Computed values

Sn4As3 in R-3m, No. 166, (0001)-oriented surface by RPBE => energy of hydrogen adsorption with the revised Perdew–Burke–Ernzerhof (RPBE) functional 0.26 eV, DFT-RPBE OH adsorption energy 0.17 eV, RPBE adsorption energy of H relative to that of OH 0.09 eV
Pt6ZnGa5 in P-62m, No. 189, (11-20)-oriented surface, slab: large by RPBE => energy of hydrogen adsorption with the revised Perdew–Burke–Ernzerhof (RPBE) functional -0.24 eV, energy of sulfur adsorption with the revised Perdew–Burke–Ernzerhof (RPBE) functional 0.18 eV, DFT-RPBE ΔΔE_ads(H − S) -0.42 eV
Ti3Si2 in P4/mbm, No. 127, (2 1 1)-oriented surface by RPBE => energy of hydrogen adsorption with the revised Perdew–Burke–Ernzerhof (RPBE) functional -1.11 eV
AgZn2InTe4 in I-42m, No. 121 by RPBE (remark: relaxed again to a volume 9% larger than its try's) => energy of hydrogen adsorption with the revised Perdew–Burke–Ernzerhof (RPBE) functional 1.30 eV